Simulation summary

According to r2SCAN meta-GGA, RhIn2 (space group I4/mcm) (remark: doubtful) has a resistivity–mean free path product in the basal plane of 9.298 10⁻¹⁶ Ω m², a c-axis resistivity–mean free path product of 21.34 10⁻¹⁶ Ω m², a VRH Poisson's ratio of 0.305, a polycrystalline longitudinal sound velocity of 4.447 km/s, a vt (polycrystal) of 2.353 km/s and a ΘD (elastic) of 283.2 K. According to DFT (PBEsol), Sr2Zn3Al (space group P-6m2) has a resistivity–mean free path product in the basal plane of 11.45 10⁻¹⁶ Ω m², a c-axis resistivity–mean free path product of 13.75 10⁻¹⁶ Ω m², a VRH Poisson's ratio of 0.259, a polycrystalline longitudinal sound velocity of 4.003 km/s, a vt (polycrystal) of 2.284 km/s and a ΘD (elastic) of 260.4 K. At the r2SCAN meta-GGA level, La2Rh (space group R-3m) shows a resistivity–mean free path product in the basal plane of 12.54 10⁻¹⁶ Ω m² and a c-axis resistivity–mean free path product of 16.72 10⁻¹⁶ Ω m². At the r2SCAN meta-GGA level, Pt2Cd (space group P-3m1) shows a resistivity–mean free path product in the basal plane of 6.939 10⁻¹⁶ Ω m² and a c-axis resistivity–mean free path product of 22.42 10⁻¹⁶ Ω m². At the r2SCAN meta-GGA level, CuGePAs (space group R3m) shows a resistivity–mean free path product in the basal plane of 16.03 10⁻¹⁶ Ω m² and a c-axis resistivity–mean free path product of 41.07 10⁻¹⁶ Ω m². According to r2SCAN meta-GGA, bcc Ta (-1% axial strain in the [001] direction) has a resistivity–mean free path product in the basal plane of 4.394 10⁻¹⁶ Ω m², a c-axis resistivity–mean free path product of 4.235 10⁻¹⁶ Ω m², an elastic strain energy of 0.550 meV/atom and a uniaxial tensile stress (negative in compression) of -1.230 GPa. At the r²SCAN+rVV10 level, W (-0.5% axial strain in the [111] direction) shows a resistivity–mean free path product in the basal plane of 8.621 10⁻¹⁶ Ω m², a c-axis resistivity–mean free path product of 8.625 10⁻¹⁶ Ω m², an elastic strain energy of 0.340 meV/atom and a uniaxial tensile stress (negative in compression) of -1.631 GPa. According to r2SCAN meta-GGA, RhCu2In (space group P4/mmm) has a resistivity–mean free path product in the basal plane of 14.18 10⁻¹⁶ Ω m² and a c-axis resistivity–mean free path product of 24.68 10⁻¹⁶ Ω m². According to DFT (PBEsol), CaLa2Se3 (space group P-3m1) has a resistivity–mean free path product in the basal plane of 18.09 10⁻¹⁶ Ω m², a c-axis resistivity–mean free path product of 59.11 10⁻¹⁶ Ω m², a VRH Poisson's ratio of 0.276, a polycrystalline longitudinal sound velocity of 4.401 km/s, a vt (polycrystal) of 2.447 km/s and a ΘD (elastic) of 271.7 K. According to DFT (PBEsol), BaRhGeSi2 (space group I4mm) has a resistivity–mean free path product in the basal plane of 20.32 10⁻¹⁶ Ω m², a c-axis resistivity–mean free path product of 17.75 10⁻¹⁶ Ω m², a VRH Poisson's ratio of 0.285, a polycrystalline longitudinal sound velocity of 5.044 km/s, a vt (polycrystal) of 2.767 km/s and a ΘD (elastic) of 341.7 K. At the r2SCAN meta-GGA level, Mo2CuAl (space group P4/mmm) (fixed Ti2CuAl cell) shows a resistivity–mean free path product in the basal plane of 8.466 10⁻¹⁶ Ω m² and a c-axis resistivity–mean free path product of 15.40 10⁻¹⁶ Ω m².